First-principles data

Tl2GeClBr3 in Immm was studied in rSCAN, where its E_form equals -0.93 eV per atom. Within r²SCAN+rVV10 and r²SCAN, Cu2MgGeTe4 in I-42m (remark: signs depend on the cell's orientation) is found to have a piezoelectric coefficient d14 of 0.4 pC/N and a piezoelectric coefficient d36 of 1.6 pC/N. Within HSE06, KCo2F6 in C2/m is found to have a magnitude of the largest Co magnetic moment within atomic spheres of 2.96 μB and a magnitude of the largest F magnetic moment within atomic spheres of 0.14 μB. Bi3MnS6 in P21/m was studied in r²SCAN with spin–orbit coupling, where its MCA constant equals 0.091 MJ/m³ and its magnetic anisotropy energy (MAE) equals 0.14 meV per magnetic atom. Ba2Pd4GeSb3 in P-4m2 was studied in r2SCAN, where its real part ε1 of the complex permittivity for 633 nm light equals -6.4 and its imaginary part of the relative permittivity at 633 nm equals 8.6. Ca2CoSn8 in P4/mmm was studied in r2SCAN (remark: metallic, and in good metals electrons carry most of the heat), where its B/G equals 2.08, its longitudinal speed of sound equals 3.57 km s⁻¹, its shear-wave speed cs equals 1.94 km s⁻¹, its vm equals 2.16 km s⁻¹, its ΘD equals 221 K and its κ_min equals 0.49 W m-1 K-1. RhF3 in R-3c was studied in r2SCAN, where its distance to the convex hull equals 0.0 meV per atom, its cohesive energy Ec equals 3.83 eV per atom and its theoretical density equals 5.67 g/cc. Pb2CdSnS4 in Cmmm was studied in PET-MAD-S 1.6 (machine-learned potential) (remark: without LO-TO splitting), where its highest phonon wavenumber at q = 0 (without LO–TO splitting) equals 260 cm^-1. Ag3Te2 in C2/m was studied in r2SCAN, where its theoretical density equals 7.39 g/cc, its energy relative to the most stable decomposition products equals 16 meV per atom and its cohesive energy Ec equals 2.71 eV per atom. Within r²SCAN+rVV10, Ag(NH3)I in P21/m is found to have an average Bader charge of Ag of 0.40 e, an average Bader charge of N of -1.14 e, an average Bader charge of H of 0.41 e and an average Bader charge of I of -0.48 e. La2SiO4(CO3) in P-1 (at 300 K) was studied in r2SCAN, where its median phonon mean free path for heat conduction equals 12 nm, its median group velocity vg of the heat carriers equals 2.5 km s⁻¹ and its median relaxation time τ of the heat carriers equals 4.5 ps. MnPd5Au6 in Immm was studied in r2SCAN, where its Mn-projected spin moment magnitude from a calculation with spin-orbit coupling equals 4.33 μB.